Ag₂CuAsS₄ (I4̄2m, no. 121)
functional: r²SCAN
unit cell volume: 335.3 Å³
number of atoms in the cell: 16

BaMnPbSb (Imm2, no. 44)
functional: MACE-MPA-0 (machine-learned potential)
unit cell volume (Z = 4): 516.8 Å³

Nb4LiAlC2 (P-6m2)
functional: PBEsol
unit cell volume (Z = 1): 119.7 Å³

MgSnO2 (P4mm)
functional: vdW-DF
unit cell volume: 80.33 Å³
number of atoms in the cell: 4
volume per atom: 20.08 Å³

CsIBr₂ (R3̄m, no. 166)
functional: r²SCAN
unit cell volume (hexagonal axes): 488.9 Å³
number of atoms in the cell: 12

monoclinic Cu2GeS3 (Cc)
functional: HSE06
unit cell volume (Z = 4): 447.6 Å³

Bi₂CuO₄ (I4cm, no. 108)
functional: r²SCAN
unit cell volume: 434.0 Å³
number of atoms in the cell: 28

Sr3B2Se6 (R-3c)
functional: r2SCAN+rVV10
unit cell volume (hexagonal axes): 1746 Å³
number of atoms in the cell: 66
volume per atom: 26.45 Å³

Zr₅CuSn₃ (P6₃/mcm, no. 193)
functional: LAK
unit cell volume (18 atoms): 397.1 Å³
volume per atom: 22.06 Å³

C₄Cl₃CoO₄Ge (R3, no. 146)
functional: PET-OMAD-S+D3(BJ) (machine-learned potential)
unit cell volume (hexagonal axes, Z = 3): 732.9 Å³

C₁₀H₁₈Br₂N₄Se₂Sn (P1̄, no. 2)
functional: rVV10
unit cell volume (Z = 1): 425.5 Å³
volume per atom: 11.50 Å³

Ba₂Mg₃O₅ (Cmcm, no. 63)
functional: r²SCAN
unit cell volume: 1156 Å³
number of formula units Z: 8

Li₃Cr₃SiO₈ (P2/m, no. 10)
functional: r2SCAN+U
unit cell volume (15 atoms): 135.6 Å³
volume per atom: 9.040 Å³

Cs₂AgScCl₆ (P3̄m1, no. 164)
functional: PBEsol
unit cell volume (10 atoms): 286.2 Å³

La16Ni8O33 (I-4)
functional: r²SCAN
unit cell volume: 1514 Å³
number of atoms in the cell: 114

RbK4AgAs2 (R-3m)
functional: r²SCAN
unit cell volume (hexagonal axes, Z = 3): 789.2 Å³

AlBN2 (Pmm2)
functional: rev-vdW-DF2
unit cell volume: 87.02 Å³
number of atoms in the cell: 8
volume per atom: 10.88 Å³

YNiB₂ (Amm2, no. 38)
functional: PET-OMat-S (machine-learned potential)
unit cell volume (Z = 2): 108.7 Å³

Al₂SiS (I4̄2d, no. 122)
functional: mBEEF
unit cell volume (Z = 4): 344.2 Å³

Nb₅Pd (Cmmm, no. 65)
functional: r²SCAN
unit cell volume (12 atoms): 208.5 Å³
volume per atom: 17.37 Å³

YNb3C3 (Cm)
functional: PBEsol
unit cell volume: 187.6 Å³
number of atoms in the cell: 14

Ra(H₂PO₂)₂ (Ccce, no. 68)
functional: r2SCAN+rVV10
unit cell volume: 599.7 Å³
number of formula units Z: 4
volume per atom: 13.63 Å³

Mo₂CoNiPt₃ (P6₃/mmc, no. 194)
functional: r²SCAN
unit cell volume: 204.3 Å³
number of atoms in the cell: 14
volume per atom: 14.59 Å³

Gd3Cu3Sb4 (I-43d)
functional: r²SCAN
unit cell volume: 889.2 Å³
number of atoms in the cell: 40

Lu₂Fe₂O₃Se₂ (I4/mmm, no. 139)
functional: r²SCAN
remark: doubtful
unit cell volume (Z = 2): 280.7 Å³

CsSmCdTe3 (Cmcm)
functional: r²SCAN
unit cell volume: 942.2 Å³
number of atoms in the cell: 24
volume per atom: 39.26 Å³

pyrite-type ZnSe₂
functional: PBE
unit cell volume: 257.6 Å³
number of formula units Z: 4

Heusler Ru₂HfSn (Fm3̄m, no. 225)
functional: PBEsol
unit cell volume (Z = 4): 258.6 Å³

La2NiCu (Amm2)
functional: PBEsol
unit cell volume: 182.8 Å³
number of atoms in the cell: 8

Ti₂RuZn (P4/mmm, no. 123)
functional: r2SCAN+rVV10
unit cell volume (4 atoms): 58.98 Å³

Bi₃V₁₆O₃₂ (P1, no. 1)
functional: r2SCAN+U
unit cell volume: 582.9 Å³
number of formula units Z: 1

wurtzite AlSb (P6₃mc, no. 186)
functional: LDA
unit cell volume (Z = 2): 113.3 Å³